First-principles data

Mn7Ni4Al5 (space group P4mm) by DFT (r2SCAN) -> volumetric mass density 6.13 g/cm^3, energy of cohesion 4.07 eV atom⁻¹, density of states at the Fermi level 0.496 per eV per atom
LiCu3Hf2O6 (space group C2/m) by r2SCAN+U -> volumetric mass density 7.01 g/cm^3, decomposition energy (negative if stable) 46 meV per atom